crystal & space group & functional & cell volume V (12 atoms) [Å³] \\
\hline
GeSi₅ & P2₁/m, monoclinic & GFN1-xTB (tight binding) & 268.5 \\